## tetragonal AlPb₂Ti₅ [I4/mcm]
r2SCAN results
elastic shear modulus: 62.8 GPa
tensile modulus: 157 GPa
lateral contraction ratio ν: 0.25
mass density: 7.57 g/cm^3
bulk modulus B: 105 GPa
universal elastic anisotropy index: 0.06

## rhombohedral Al₃Ge₃Sr [R-3]
r2SCAN results
elastic shear modulus: 27.5 GPa
tensile modulus: 69.4 GPa
lateral contraction ratio ν: 0.26
mass density: 3.76 g/cm^3
bulk modulus B: 47.0 GPa
universal elastic anisotropy index: 0.72

## Sm2SiO4Te [Pbcm]
r2SCAN results
elastic shear modulus: 59.0 GPa
tensile modulus: 152 GPa
lateral contraction ratio ν: 0.29
mass density: 6.98 g/cm^3
bulk modulus B: 119 GPa
universal elastic anisotropy index: 0.06
measured: Sm2SiO4Te (orthorhombic): density 6.986 g/cm³ (single crystal, calculated from X-ray cell)

## tetragonal AgCu₂Y₂ [P4/mbm]
r2SCAN results
elastic shear modulus: 15.2 GPa
tensile modulus: 42.8 GPa
lateral contraction ratio ν: 0.41
mass density: 6.74 g/cm^3
bulk modulus B: 76.1 GPa
universal elastic anisotropy index: 0.61

## NbFeGe [P-62m]
r2SCAN results
elastic shear modulus: 86 GPa
tensile modulus: 221 GPa

## trigonal CrInO₆Te [P-31c]
r2SCAN+U results
elastic shear modulus: 87.6 GPa
tensile modulus: 225 GPa
lateral contraction ratio ν: 0.29
mass density: 6.29 g/cm^3
bulk modulus B: 171 GPa
universal elastic anisotropy index: 0.19

## tetragonal LaSbZr [P4/nmm]
r2SCAN+rVV10 results
elastic shear modulus: 38.1 GPa
tensile modulus: 98.0 GPa
lateral contraction ratio ν: 0.29
mass density: 6.94 g/cm^3
bulk modulus B: 76.0 GPa
universal elastic anisotropy index: 0.75

## cubic CNb₄Ni₂ [Fd-3m]
r2SCAN results
elastic shear modulus: 97 GPa
tensile modulus: 253 GPa

## rhombohedral Ca₂O₈Pd₃ [R-3m]
r2SCAN results
elastic shear modulus: 47.3 GPa
tensile modulus: 126 GPa
lateral contraction ratio ν: 0.34
mass density: 5.24 g/cm^3
bulk modulus B: 127 GPa
universal elastic anisotropy index: 0.50

## orthorhombic CaInZn [Pnma]
r2SCAN results
elastic shear modulus: 33.2 GPa
tensile modulus: 81.4 GPa
lateral contraction ratio ν: 0.22
mass density: 5.16 g/cm^3
bulk modulus B: 48.5 GPa
universal elastic anisotropy index: 0.25

## Fe5Co4 [I4/mmm]
r2SCAN results
elastic shear modulus: 110 GPa
tensile modulus: 279 GPa

## Ba2MnZrO6 [Fm-3m]
r2SCAN+U results
elastic shear modulus: 111 GPa
tensile modulus: 274 GPa
lateral contraction ratio ν: 0.23
mass density: 6.50 g/cm^3
bulk modulus B: 170 GPa
universal elastic anisotropy index: 0.00

## monoclinic tantalum diantimonide (TaSb₂) [C2/m]
r2SCAN results
elastic shear modulus: 78.7 GPa
tensile modulus: 190 GPa
lateral contraction ratio ν: 0.21
mass density: 10.3 g/cm^3
bulk modulus B: 108 GPa
universal elastic anisotropy index: 0.39
measured: bulk modulus 131.2 GPa (monoclinic, third-order Birch-Murnaghan fit, high-pressure synchrotron XRD)

## tetragonal Hf₂InNb [P4/mmm]
r2SCAN+rVV10 results
elastic shear modulus: 51 GPa
tensile modulus: 133 GPa

## Hf6InBi [Pm-3]
r2SCAN results
elastic shear modulus: 33.0 GPa
tensile modulus: 90.2 GPa
lateral contraction ratio ν: 0.36
mass density: 13.2 g/cm^3
bulk modulus B: 111 GPa
universal elastic anisotropy index: 4.1

## GaAlO3 [Pna21]
r2SCAN results
elastic shear modulus: 99 GPa
tensile modulus: 256 GPa

## cubic Mg₃Rh₂Si [Fd-3m]
r2SCAN results
elastic shear modulus: 58.2 GPa
tensile modulus: 149 GPa
lateral contraction ratio ν: 0.28
mass density: 5.28 g/cm^3
bulk modulus B: 113 GPa
universal elastic anisotropy index: 0.00

## monoclinic calcium metaphosphate (CaP₂O₆) [Cc]
r2SCAN results
elastic shear modulus: 31.0 GPa
tensile modulus: 79.7 GPa
lateral contraction ratio ν: 0.29
mass density: 2.85 g/cm^3
bulk modulus B: 61.6 GPa
universal elastic anisotropy index: 1.7
measured: CaP2O6 (phase not stated): density 2.82 g/cm³ (298 K); CaP2O6 (amorphous): Young's modulus 55.3 GPa (293 K)

## hexagonal CaSr₂Zn₆ [P6/mmm]
r2SCAN results
elastic shear modulus: 16.1 GPa
tensile modulus: 42.5 GPa
lateral contraction ratio ν: 0.32
mass density: 4.67 g/cm^3
bulk modulus B: 37.4 GPa
universal elastic anisotropy index: 0.59

## hexagonal ordered Hf₀.₅Ti₀.₅N [P6₃/mmc]
r2SCAN results
elastic shear modulus: 188 GPa
tensile modulus: 456 GPa
lateral contraction ratio ν: 0.21
mass density: 9.88 g/cm^3
bulk modulus B: 266 GPa
universal elastic anisotropy index: 0.04

## YIrSi3 [I4mm]
r2SCAN results
elastic shear modulus: 65.5 GPa
tensile modulus: 170 GPa
lateral contraction ratio ν: 0.30
mass density: 7.12 g/cm^3
bulk modulus B: 138 GPa
universal elastic anisotropy index: 0.06

## tetragonal Ba₂CuO₆Ru [I4/mmm]
r2SCAN results
elastic shear modulus: 60.3 GPa
tensile modulus: 156 GPa
lateral contraction ratio ν: 0.29
mass density: 6.77 g/cm^3
bulk modulus B: 118 GPa
universal elastic anisotropy index: 0.75

## RbPaO3 [Pm-3m]
r2SCAN results
elastic shear modulus: 71 GPa
tensile modulus: 183 GPa

## triclinic K₂Nb₃O₁₁Ru [P1]
r2SCAN results
elastic shear modulus: 77 GPa
tensile modulus: 198 GPa